Calculations on TlIn3F10 (Pmma) with DFT-r2SCAN yield an electron density of states mass of 1.3 m_e, an effective density of conduction states at 300 K of 3.5e+19 per cm³, a distance to the next conduction band of 1.08 eV, a hole mass of 6.2 m_e, a hole density of states mass of 9.8 m_e and an effective density of valence states at 300 K of 7.7e+20 per cm³. With DFT-r2SCAN, we obtain for Ba2Zn2GeSi (P4mm, No. 99) a volume of 26.1 Å³ per atom. With r2SCAN+rVV10 with HSE06 band edges, we obtain for N on S's site in Se2S (C2) (in the growth that favours it most) a formation energy with Fermi level in mid gap of 3.24 eV. Calculations on a (130) slab of Ca2BeP2 (Cmc21, No. 36) with the study of adsorption in HSE06 (starting from r2SCAN's structures) yield an adsorption energy of O by HSE06 of -0.52 eV, an adsorption energy of S by HSE06 of -0.98 eV and an adsorption energy of O less that of S by HSE06 of 0.46 eV. Calculations on the (010) surface of ZnInGeAs3 (Cm) (8.2 Å film) with MACE-MPA-0 (machine-learned potential) yield a surface energy of 0.45 J/m². With DFT-HSE06, we obtain for a complex of a copper interstitial defect and lanthanum substituting for aluminum in α-Al2O3 (remark: the host may rearrange around La_Al–Cu_i(-1)) a net spin moment (charge -1) of 0 μB. With DFT-r2SCAN, we obtain for the dilute limit of Cu doping in MgNi3B2 (P6422, No. 181) (remark: it replaces Ni) a heat of solution at saturation of 0.07 eV and a change of volume of 1.5 Å³ per solute atom. Calculations on C16H12BrNO3 (P21, No. 4) with r2SCAN+rVV10 yield a mean Bader charge (C) of 0.23 e, a mean Bader charge (H) of 0.12 e, a mean Bader charge (O) of -1.19 e, a mean Bader charge (N) of -1.32 e and a mean Bader charge (Br) of -0.09 e.